Computed values

Task: estimate the HSE06 result for Mo3Ru (Immm).
Answer: volume of the unit cell (Z = 2) 119.5 Å³ and volume per atom 14.94 Å³

Task: estimate the TPSS result for antifluorite K2PtCl6 (Fm-3m).
Answer: unit cell volume (Z = 4) 1028 Å³ and volume per atom 28.55 Å³

Q: What does r²SCAN give for Ba2Ir2Si2B (C2/m, no. 12)?
A: The cell volume V is 319.5 Å³, the number of atoms in the cell is 14 and the volume per atom is 22.82 Å³.

Q: What does r²SCAN give for HfFeB4 (Pbam, no. 55)?
A: The unit cell volume is 206.9 Å³ and the number of atoms in the cell is 24.

Task: estimate the Stillinger-Weber (force field) result for Cd2ZnS3 (P3m1, no. 156).
Answer: volume of the conventional unit cell (Z = 1) 138.0 Å³

Q: What does r²SCAN give for CrTa11N12 (C2, no. 5)?
A: The cell volume (48 atoms) is 510.7 Å³.

Task: estimate the r²SCAN result for MoAl4 (Cm).
Answer: cell volume (30 atoms) 474.9 Å³ and volume per atom 15.83 Å³

Q: What does BEEF-vdW give for cubic cadmium(II) sulfide (F-43m, no. 216)?
A: The unit-cell volume (8 atoms) is 212.4 Å³ and the volume per atom is 26.55 Å³.